DFT results

Tl3BO3 in P63/m, at 300 K
functional: r2SCAN meta-GGA
frequency below which heat is carried in 100 nm grains (50%): 30 cm-1

Ba2BiInSe5 in Cmc21
functional: r2SCAN+SOC
undoped carriers of each sign (900 K): 3.3e+16 per cm³

SeTeTi in P-3m1
functional: HSE06 hybrid DFT
calculated band gap: 0.00 eV

HfAuZn in P-6m2
functional: r2SCAN meta-GGA
energy of formation: -0.42 eV per atom

Mg6Se4TeS in Cm
functional: DFT-LDA
mean electron mass: 0.18 electron masses

MgNbRh2 in Fm-3m
functional: r2SCAN meta-GGA
mean Bader charge (Mg): 1.59 e
mean Bader charge (Nb): 1.27 e
mean Bader charge (Rh): -1.43 e

LuO3Y in C2
functional: r2SCAN meta-GGA
remark: without LO-TO splitting
top optical phonon: 604 cm⁻¹

AgCs2S4Ta in Fddd
functional: r2SCAN+rVV10
nearest neighbours (Ta–S): 2.29 Å
nearest neighbours (Ag–S): 2.54 Å
nearest neighbours (Cs–S): 3.53 Å